[DFT-PBEsol] SnHgS2 (R-3m, no. 166): unit-cell volume (hexagonal axes) = 261.3 Å³, number of formula units Z = 3
[DFT-PBEsol] Ce2O2S (P-3m1, no. 164): unit cell volume (5 atoms) = 88.36 Å³, volume per atom = 17.67 Å³
[hybrid DFT (HSE06)] MgMnO3 ilmenite: unit cell volume (hexagonal axes, 30 atoms) = 287.4 Å³
[DFT (r2SCAN)] TiIr5Si (P4/mmm, no. 123): cell volume = 101.6 Å³, number of atoms in the cell = 7, volume per atom = 14.52 Å³
[HISS+SOC] Cd3Hg2ZnS6 (P3m1, no. 156): volume of the unit cell = 290.0 Å³, number of atoms in the cell = 12
[AM05] TiSn2 (Fddd, no. 70): unit cell volume = 494.4 Å³, number of atoms in the cell = 24
[LAK] CoFe2O4 (Imma): unit-cell volume = 299.9 Å³, number of formula units Z = 4
[DFT (r2SCAN)] In3NSb2 (I-4m2): volume of the conventional unit cell (12 atoms) = 327.6 Å³